At the r²SCAN level, rhombohedral erbium aluminum borate (ErAl3(BO3)4) (#155) (remark: 4f levels left out) shows an energy above hull of 0.0 meV/atom and a density of 4.50 g/cm³.
According to r²SCAN, monoclinic Y4In5Ga2 (#10) has an elastic constant (C11) of 94.3 GPa, an elastic constant (C12) of 46.5 GPa, an elastic constant (C13) of 44.0 GPa, an elastic constant (C22) of 63.8 GPa, an elastic constant (C23) of 63.8 GPa and an elastic constant (C33) of 103 GPa.
According to r²SCAN, tetragonal Co2AlGe (#123) has a magnetisation of 0.34 T and a spin polarisation at Fermi level of 41 %.
According to r²SCAN, a-ZnO-HfO2 (molar ratio 79:21) (remark: a learned potential made the glass) has a static dielectric constant of 14.838.